{"formula": "Cd2Sn2AsSb3", "sg": "C2, monoclinic", "xc": "DFT-r2SCAN", "V/N [Å³ per atom]": 33.2}
{"formula": "SrRu2Ge2", "sg": "I4/mmm, tetragonal", "xc": "optPBE-vdW", "V/N [Å³ per atom]": 19.7}